Ta2NbN3 in P-6m2
functional: DFT-PBEsol
lowest optical-branch frequency at the BZ center (negative for an imaginary mode): 131.8 1/cm
isotropically averaged linear thermal expansion coefficient (TEC) at 300 K: 4.130 ×10⁻⁶ K⁻¹
CTE perpendicular to c at 300 K: 4.229 ×10⁻⁶ K⁻¹
α_c at 300 K: 3.934 ×10⁻⁶ K⁻¹
Gruneisen gamma at 300 K: 1.528
C_P(T = 300 K): 111.42 J/(mol K)

Li3SmSb2 in P-3m1
functional: PBEsol, harmonic
vibrational entropy at 298 K (PBEsol): 189.6 J/(mol K)
minimum phonon wavenumber over wave vectors that double the unit cell (DFT-PBEsol, negative when imaginary): 43 1/cm
PBEsol wavenumber of the highest mode at q = 0 with no LO-TO correction: 398 1/cm
average phonon frequency (PBEsol): 205 1/cm
phonon zero-point energy (ZPE) with the PBEsol functional: 38.1 meV/atom
ω_upper/ω_lower for the first phonon band gap (PBEsol, 1 if none): 1.42